Computed values

## Ge3Se2S [C2/m]
HSE06 results
calculated band gap: 0.1 eV

## InGeSe [R-3m], I on the Se site (I(Se))
HSE06 results
transition level ε(1+/0) measured from the VBM: 0.74 eV
transition level ε(1+/0) measured down from the CBM: 0.01 eV

## AgCrPuO6 [P-31c]
r2SCAN+U results
oxygen electric field gradient (Vzz): -4.92 ×10²¹ V/m²
asymmetry parameter η of the O EFG tensor: 0.34
magnitude of the O quadrupole coupling constant: 3.05 MHz
maximum oxygen nuclear quadrupole resonance (NQR) frequency: 0.894 MHz

## Na2MnCl4 [Pbam]
r2SCAN+U results
ΔHf: -1.9 eV/atom

## Sc3CPb [Pm-3m], in the unit cell of Sc3BPb
r2SCAN+rVV10 results
electronic DOS in a window of about ±0.2 eV centered on the Fermi energy: 0.530 states/eV per atom

## Mo2Pt3Ag3 [Amm2]
GGA-PBEsol results
Debye characteristic temperature from elastic data: 263.3 K

## BaPdSe2 [Cmcm]
r2SCAN+rVV10 results
C44: 12.4 GPa
C55: 16.1 GPa
C66: 27.5 GPa

## Co4Pt5Sb [P4/m], double counting: fixed, kelvin: 600
r2SCAN+DMFT at 600 K with a fixed double counting results
relative DMFT spectral weight of the magnetic ions at the poorer gap edge (taken as 0 for no gap or a gap set by a wide band): 0.00 %